Calculated properties

ZrTi2Ag (P4/mmm)
functional: GGA-PBEsol
unit-cell volume (Z = 1): 72.11 Å³

intermetallic Ag₂Ga₃ (P3̄m1)
functional: r²SCAN
unit-cell volume (Z = 1): 93.45 Å³
volume per atom: 18.69 Å³

Ir₂Ni₂Cu₂AlGa₅ (I4mm)
functional: PET-OMAD-S (machine-learned potential)
unit-cell volume: 309.7 Å³
number of formula units Z: 2

cesium protactinium fluoride Cs₂PaF₇ (Pmmn)
functional: r2SCAN+rVV10
unit-cell volume: 436.0 Å³
number of atoms in the cell: 20

CoC₄N₂H₄Br₂ (Cmmm)
functional: SCAN+rVV10
unit-cell volume (26 atoms): 316.8 Å³

silver aluminum tin selenide Ag₂AlSnSe₄ (I4̄)
functional: r2SCAN+rVV10
unit-cell volume (16 atoms): 430.2 Å³

Al₄As₃Sb (Pmm2)
functional: GGA-PBE
unit-cell volume (8 atoms): 200.8 Å³
volume per atom: 25.10 Å³

intermetallic Pd₆In₃Mg₂Ga (Cmmm)
functional: SOGGA11
unit-cell volume: 412.9 Å³
number of formula units Z: 2
volume per atom: 17.20 Å³